## cubic IrSi2 (Fm-3m), (111)-oriented surface
r2SCAN results
r2SCAN-calculated adsorption energy E_ads for CO: -1.26 eV